{"formula": "Br7MoNa3", "sg": "Cm, no. 8", "xc": "r2SCAN+U+rVV10 shifted to the HSE06 gap", "long-wavelength refractive index": 1.94, "ion-clamped dielectric constant": 3.75, "index of refraction n for 589 nm light": 1.83, "long-wavelength Δn": 0.208, "birefringence value (Δn) at λ = 589 nm": 0.384, "direct absorption onset at α = 1 μm⁻¹ [eV]": 1.46}
{"formula": "C3H10Cl2N2", "sg": "P2_1/c, no. 14", "xc": "r2SCAN+rVV10 shifted to the HSE06 gap", "long-wavelength refractive index": 1.64, "ion-clamped dielectric constant": 2.70, "index of refraction n for 589 nm light": 1.66, "long-wavelength Δn": 0.088, "birefringence value (Δn) at λ = 589 nm": 0.093, "constringence": 57}
{"formula": "GaInO5Sr2", "sg": "Cmc2_1, no. 36", "xc": "r2SCAN shifted to the HSE06 gap", "long-wavelength refractive index": 1.91, "ion-clamped dielectric constant": 3.64, "index of refraction n for 589 nm light": 1.94, "long-wavelength Δn": 0.046, "birefringence value (Δn) at λ = 589 nm": 0.048, "constringence": 33}
{"formula": "S5Sr2TeZn", "sg": "Cmc2_1, no. 36", "xc": "r2SCAN shifted to the HSE06 gap", "long-wavelength refractive index": 2.88, "ion-clamped dielectric constant": 8.28, "index of refraction n for 589 nm light": 3.47, "long-wavelength Δn": 0.345, "birefringence value (Δn) at λ = 589 nm": 0.908, "direct absorption onset at α = 1 μm⁻¹ [eV]": 1.67}
{"formula": "S3TaTl", "sg": "Pnma, no. 62", "xc": "r2SCAN shifted to the HSE06 gap", "long-wavelength refractive index": 3.10, "ion-clamped dielectric constant": 9.62, "index of refraction n for 589 nm light": 3.05, "long-wavelength Δn": 0.443, "birefringence value (Δn) at λ = 589 nm": 0.165, "direct absorption onset at α = 1 μm⁻¹ [eV]": 1.31}
{"formula": "calcium metaphosphate", "sg": "P2_1/c, no. 14", "xc": "r2SCAN shifted to the HSE06 gap", "long-wavelength refractive index": 1.60, "ion-clamped dielectric constant": 2.54, "index of refraction n for 589 nm light": 1.61, "long-wavelength Δn": 0.008, "birefringence value (Δn) at λ = 589 nm": 0.008, "constringence": 82, "lab value": "refractive index = 1.587 (β, at 589 nm, middle principal value)"}
{"formula": "Ba2Ac2S5", "sg": "Cmce", "xc": "r2SCAN+rVV10 shifted to the HSE06 gap", "long-wavelength refractive index": 2.33, "ion-clamped dielectric constant": 5.42, "index of refraction n for 589 nm light": 2.44, "long-wavelength Δn": 0.011, "birefringence value (Δn) at λ = 589 nm": 0.017, "constringence": 16}
{"formula": "Pb5MnS6", "sg": "C2/m", "xc": "r2SCAN+rVV10 shifted to the HSE06 gap", "long-wavelength refractive index": 3.46, "ion-clamped dielectric constant": 12.0, "index of refraction n for 589 nm light": 4.30, "long-wavelength Δn": 0.046, "birefringence value (Δn) at λ = 589 nm": 0.139, "direct absorption onset at α = 1 μm⁻¹ [eV]": 1.63}
{"formula": "AgBr6K4", "sg": "P4/mnc, no. 128", "xc": "r2SCAN+rVV10 shifted to the HSE06 gap", "long-wavelength refractive index": 3.18, "ion-clamped dielectric constant": 10.1, "long-wavelength Δn": 2.802, "birefringence value (Δn) at λ = 589 nm": 1.040, "direct absorption onset at α = 1 μm⁻¹ [eV]": 0.90, "calculated blueshift of the absorption onset from the bandgap [eV]": 0.07}
{"formula": "Tl2MgO4", "sg": "Imma", "xc": "r2SCAN shifted to the HSE06 gap", "long-wavelength refractive index": 2.37, "ion-clamped dielectric constant": 5.60, "index of refraction n for 589 nm light": 2.53, "long-wavelength Δn": 0.108, "birefringence value (Δn) at λ = 589 nm": 0.229, "direct absorption onset at α = 1 μm⁻¹ [eV]": 1.01}
{"formula": "FFeO3Se", "sg": "P2_1/c, no. 14", "xc": "r2SCAN+U shifted to the HSE06 gap", "long-wavelength refractive index": 1.95, "ion-clamped dielectric constant": 3.80, "index of refraction n for 589 nm light": 2.02, "long-wavelength Δn": 0.173, "birefringence value (Δn) at λ = 589 nm": 0.202, "constringence": 18}
{"formula": "AuCsO2", "sg": "Cmcm, no. 63", "xc": "r2SCAN shifted to the HSE06 gap", "long-wavelength refractive index": 1.85, "ion-clamped dielectric constant": 3.44, "index of refraction n for 589 nm light": 1.90, "long-wavelength Δn": 0.397, "birefringence value (Δn) at λ = 589 nm": 0.448, "constringence": 24}
{"formula": "FrO4Re", "sg": "I4_1/a, no. 88", "xc": "r2SCAN shifted to the HSE06 gap", "long-wavelength refractive index": 1.77, "ion-clamped dielectric constant": 3.12, "index of refraction n for 589 nm light": 1.80, "long-wavelength Δn": 0.007, "birefringence value (Δn) at λ = 589 nm": 0.007, "constringence": 34}
{"formula": "K3PO4·7H2O", "sg": "P2_1, no. 4", "xc": "r2SCAN shifted to the HSE06 gap", "long-wavelength refractive index": 1.48, "ion-clamped dielectric constant": 2.18, "index of refraction n for 589 nm light": 1.48, "long-wavelength Δn": 0.008, "birefringence value (Δn) at λ = 589 nm": 0.008, "constringence": 81}
{"formula": "C14H18Cl2N2Pd", "sg": "P-1", "xc": "r2SCAN+rVV10 shifted to the HSE06 gap", "long-wavelength refractive index": 1.78, "ion-clamped dielectric constant": 3.15, "index of refraction n for 589 nm light": 1.81, "long-wavelength Δn": 0.193, "birefringence value (Δn) at λ = 589 nm": 0.209, "constringence": 29}
{"formula": "CeMnO8P2", "sg": "P-3m1, no. 164", "xc": "r2SCAN+U shifted to the HSE06 gap", "long-wavelength refractive index": 2.21, "ion-clamped dielectric constant": 4.88, "index of refraction n for 589 nm light": 1.94, "long-wavelength Δn": 0.174, "birefringence value (Δn) at λ = 589 nm": 0.391, "direct absorption onset at α = 1 μm⁻¹ [eV]": 1.15}